## MoSnS4 (space group I-4)
DFT-r2SCAN results
volume of the unit cell: 348.2 Å³
number of formula units Z: 2